* K₂Cu(C₂O₄)₂·4H₂O (P2₁/c): r2SCAN+U+rVV10 average K Bader charge 0.89 e, average Cu Bader charge 1.24 e, average H Bader charge 0.62 e, average C Bader charge 1.74 e, average O Bader charge -1.24 e
* CsNa₂BS₃ (Pmmn): r2SCAN+rVV10 average Cs Bader charge 0.81 e, average Na Bader charge 0.85 e, average B Bader charge 1.74 e, average S Bader charge -1.42 e
* HfMn6Sn6 (P6/mmm): r2SCAN meta-GGA average Hf Bader charge 1.34 e, average Mn Bader charge 0.29 e, average Sn Bader charge -0.51 e
* Fe8Co2Ge (C2/m): r2SCAN meta-GGA average Fe Bader charge 0.09 e, average Co Bader charge -0.17 e, average Ge Bader charge -0.41 e
* Y₄Ir₂Zn (R3̄m): r2SCAN meta-GGA average Y Bader charge 1.55 e, average Ir Bader charge -2.69 e, average Zn Bader charge -0.83 e
* MnAuSe₂ (Ibam): r2SCAN+rVV10 average Mn Bader charge 1.07 e, average Au Bader charge -0.09 e, average Se Bader charge -0.49 e
* ScIrPtSn (F-43m): r2SCAN meta-GGA average Sc Bader charge 1.65 e, average Ir Bader charge -1.29 e, average Pt Bader charge -1.13 e, average Sn Bader charge 0.77 e
* Ca₆CoN₅ (P6₃/mcm): r2SCAN meta-GGA average Ca Bader charge 1.42 e, average Co Bader charge 0.73 e, average N Bader charge -1.85 e
* MgMnSc4S8 (R3m): r2SCAN meta-GGA average Mg Bader charge 1.68 e, average Mn Bader charge 1.31 e, average Sc Bader charge 1.89 e, average S Bader charge -1.32 e
* Zr4Al3 (P6/mmm): r2SCAN meta-GGA average Zr Bader charge 0.63 e, average Al Bader charge -0.84 e
* La₂Mo₂Si₂C (C2/m): r2SCAN meta-GGA average La Bader charge 1.48 e, average Mo Bader charge 0.34 e, average Si Bader charge -1.02 e, average C Bader charge -1.61 e
* K₂UWO₆ (I4/mmm): r2SCAN+U average K Bader charge 0.85 e, average U Bader charge 2.82 e, average W Bader charge 2.92 e, average O Bader charge -1.24 e
* Co₂Rh₅Pt₅ (C2/m): r2SCAN meta-GGA average Co Bader charge 0.66 e, average Rh Bader charge 0.08 e, average Pt Bader charge -0.34 e
* Ni₅GeB (P4/mmm): r2SCAN meta-GGA average Ni Bader charge 0.01 e, average Ge Bader charge 0.23 e, average B Bader charge -0.28 e
* ScTi₂Rh₃ (P4/mmm): r2SCAN meta-GGA average Sc Bader charge 1.55 e, average Ti Bader charge 1.48 e, average Rh Bader charge -1.50 e
* Ca₃Au₃Ge (C2/m): r2SCAN meta-GGA average Ca Bader charge 1.41 e, average Au Bader charge -1.29 e, average Ge Bader charge -0.37 e
* Rh₃Sb₂As₂ (P2₁/c): r2SCAN meta-GGA average Rh Bader charge -0.35 e, average Sb Bader charge 0.45 e, average As Bader charge 0.08 e
* Ag₃AuZn (C2/m): r2SCAN meta-GGA average Ag Bader charge 0.02 e, average Au Bader charge -0.52 e, average Zn Bader charge 0.46 e
* CePrN₂ (R3̄m): r2SCAN meta-GGA average Ce Bader charge 1.84 e, average Pr Bader charge 1.73 e, average N Bader charge -1.79 e
* K₂TiSnO₄ (Pmmn): r2SCAN meta-GGA average K Bader charge 0.83 e, average Ti Bader charge 2.18 e, average Sn Bader charge 1.37 e, average O Bader charge -1.30 e
* V2IrPd (P4/mmm): r2SCAN meta-GGA average V Bader charge 1.08 e, average Ir Bader charge -1.24 e, average Pd Bader charge -0.92 e
* Ba₃Y₂O₅Cl₂ (I4/mmm): r2SCAN meta-GGA average Ba Bader charge 1.56 e, average Y Bader charge 2.15 e, average O Bader charge -1.47 e, average Cl Bader charge -0.83 e
* Sc2RuAu (Fm-3m): r2SCAN meta-GGA average Sc Bader charge 1.58 e, average Ru Bader charge -1.50 e, average Au Bader charge -1.66 e
* Eu₂AuGe₃ (Fmmm): r2SCAN meta-GGA average Eu Bader charge 1.37 e, average Au Bader charge -1.04 e, average Ge Bader charge -0.57 e
* Y₂CuGa₃ (P3m1): r2SCAN meta-GGA average Y Bader charge 1.62 e, average Cu Bader charge -0.83 e, average Ga Bader charge -0.80 e
* Ca2Pd6Ge (R-3m): r2SCAN meta-GGA average Ca Bader charge 1.41 e, average Pd Bader charge -0.52 e, average Ge Bader charge 0.31 e
* PdUCl₆ (C2/m): r2SCAN+rVV10 average Pd Bader charge 0.61 e, average U Bader charge 2.44 e, average Cl Bader charge -0.51 e
* Ba₅Sb₂OS (P4/mmm): r2SCAN+rVV10 average Ba Bader charge 1.35 e, average Sb Bader charge -1.89 e, average O Bader charge -1.48 e, average S Bader charge -1.51 e
* Sc5Au2In4 (Pbam): r2SCAN meta-GGA average Sc Bader charge 1.47 e, average Au Bader charge -1.81 e, average In Bader charge -0.93 e
* SrGeN₂ (C2/c): r2SCAN meta-GGA average Sr Bader charge 1.52 e, average Ge Bader charge 1.95 e, average N Bader charge -1.74 e
* (C6H8N2)(C6Br2F4) (P-1): r2SCAN+rVV10 average C Bader charge 0.39 e, average H Bader charge 0.06 e, average N Bader charge -1.29 e, average Br Bader charge 0.07 e, average F Bader charge -0.68 e
* HfCoC (P-62m): r2SCAN meta-GGA average Hf Bader charge 1.77 e, average Co Bader charge -0.11 e, average C Bader charge -1.67 e